DFT results

Calculations on the (110) surface of RbKCl2 in Fm-3m (8.1 Å film) with hybrid DFT (HSE06) yield a theoretical minimum direct band gap of 5.325 eV. Calculations on TlTi$_{8}$Sn$_{7}$F$_{48}$ in P4/mmm with DFT (r2SCAN) yield a cell volume per atom of 19 Å3/atom. Calculations on Ca$_{3}$InN$_{3}$ in Cmcm with hybrid DFT (HSE06) yield a theoretical minimum direct band gap of 0.94 eV and a theoretical band gap including spin-orbit coupling of 0.94 eV. With HSE12s, we obtain for ZrCo$_{3}$B in Pm$\bar{3}$m a lowest optical phonon frequency at Γ (imaginary shown as negative) of 155.7 cm-1. With r²SCAN+rVV10 with HSE06 band edges, we obtain for ZrW$_{2}$(111) [Fd$\bar{3}$m] on a NdAlO$_{3}$(0001) [R$\bar{3}$c] substrate, lattice match 3 (remark: this method failed a lab check: a barrier's change between two metals on one substrate; 4f levels left out) an E$_{c}$ − E$_{F}$ at the interface of 1.62 eV and an E$_{F}$ − E$_{v}$ at the interface of 4.06 eV. Calculations on Rb$_{2}$MnP$_{2}$S$_{6}$ in P2$_{1}$/c (evaluated at temperature T = 300 K) with r²SCAN+rVV10 yield an upper cut-off frequency enclosing 50% of the integrated spectral thermal conductivity κ(ω) for 100 nm grains of 41 cm-1 and an upper cut-off frequency enclosing 90% of the integrated spectral thermal conductivity κ(ω) for 100 nm grains of 177 cm-1. With hybrid DFT (HSE06), we obtain for the (110) surface of Sc2ZrPd in P4/mmm (11.6 Å film) a WF of 3.4 eV. With DD-RSH-CAM, we obtain for a $\mathrm{Se_{Hg}}$ center in HgBeSe$_{2}$ in I$\bar{4}$2d (remark: further charges may be stable) an ε(2+/+) − E$_{v}$ of 0.17 eV, an E$_{c}$ − ε(2+/+) of 2.00 eV, an ε(+/0) − E$_{v}$ of 0.56 eV, an E$_{c}$ − ε(+/0) of 1.61 eV, an ε(0/2−) − E$_{v}$ of 1.80 eV and an E$_{c}$ − ε(0/2−) of 0.37 eV.